DFT results

At the PBE+D3(BJ)+SOC level, AuAg9InSn in #99 shows a near-Fermi-level density of states (DOS, window half-width ≈ 0.4 eV) of 0.296 states/eV per atom.